Simulation summary

Ca2 Eu1 Ir1 O6 (space group R-3), 151Eu Mössbauer parameters by r²SCAN => isomer shift against EuF3 (Eu) -0.3 mm/s
olivine-type NaEuGeO4, 151Eu Mössbauer parameters by r²SCAN => isomer shift against EuF3 (Eu) 1.9 mm/s
Eu1 Ge1 Ru1 (space group P4/nmm), 151Eu Mössbauer parameters by r²SCAN => isomer shift against EuF3 (Eu) -6.6 mm/s, quadrupole coupling (Eu) -6.24 mm/s, field gradient Vzz (Eu) -4.97 ×10²¹ V/m², field gradient's asymmetry (Eu) 0.00
B3 Eu4 Li1 N6 (space group Im-3m), 151Eu Mössbauer parameters by r²SCAN => isomer shift against EuF3 (Eu) -10.3 mm/s, quadrupole coupling (Eu) -22.70 mm/s, field gradient Vzz (Eu) -18.1 ×10²¹ V/m², field gradient's asymmetry (Eu) 0.00